Simulation summary

With r²SCAN, we obtain for the interface between crystalline Nb3MoN4 and a-HfO2 (remark: a learned potential made the glass; this method failed its lab check) a Φm,eff of 3.727 eV.
Calculations on the interface between Ga3Ru and a-Al2O3 with r²SCAN (remark: a learned potential made the glass; this method failed a lab check: effective work function on HfO₂) yield a Φm,eff of 3.762 eV.
Calculations on Zr3Ni on amorphous ZrO2 with r²SCAN (remark: a learned potential made the glass; this method failed a lab check: effective work function on HfO₂) yield a Φm,eff of 3.675 eV.
Calculations on the interface between crystalline MoRh and a-HfO2, interfacial oxygen 2 nm⁻² with r²SCAN (remark: a learned potential made the glass; this method failed its lab check) yield a Φm,eff of 4.516 eV.
With r²SCAN, we obtain for crystalline Ru3Ti on amorphous ZrO2 with 7 O/nm² between them (remark: a learned potential made the glass; this method failed its lab check) a Φm,eff of 4.666 eV.